Simulation summary

r²SCAN+rVV10 predicts that Ba$_{2}$MgAu$_{3}$Sb$_{4}$ (space group P$\bar{4}$m2) has a colour CIELAB (L*) of 73, a colour CIELAB (a*) of -2, a colour CIELAB (b*) of -1 and a colour CIELAB (C*) of 3.